We ran r²SCAN on orthorhombic PrNiGe3 (Cmmm) (remark: 4f moments left out) and found that its total spin moment per formula unit is 0.00 μB.

When Co5Pt (P4/mmm) is calculated with r²SCAN, the total magnetization is 9.81 μB per formula unit.

When tetragonal Cu2NiI4 (I-42m) is calculated with TASK, the net magnetic moment per f.u. is 0.00 Bohr magnetons.

When tetragonal HfMnAu4 (P4/mmm) is calculated with rSCAN, the total spin moment is 4.18 μB/formula unit.